Compound & Space group & System & Theory & Formation energy [eV/atom] \\
\hline
Cs2LiRhBr6 & P-3m1, no. 164 & - & r²SCAN+rVV10 & -1.4 \\
Ba2CaAg6 & P6/mmm, no. 191 & - & r²SCAN & -0.2 \\
PtPdAl3 & P-3m1 & random alloy & r²SCAN & -0.9 \\
Hg2AlBr5 & P21 & - & r²SCAN+rVV10 & -0.9 \\
SrAuGa & P213 & - & r²SCAN & -0.7 \\
rock-salt LuBi & Fm-3m & - & LDA & -0.8 \\
ZrPd7Sn2 & I4/mmm, no. 139 & - & r²SCAN & -0.6 \\
Ta3Nb & Pm-3n & - & r²SCAN & 0.1 \\
CoNiPt2 & P-1, no. 2 & - & r²SCAN & -0.1 \\
Ba2NiPtO6 & P-3m1 & - & r²SCAN+U & -1.8 \\
La2MnPt3Sb4 & P-4m2, no. 115 & - & r²SCAN & -0.9 \\
KFeS2 & C2/c & - & r²SCAN & -1.0 \\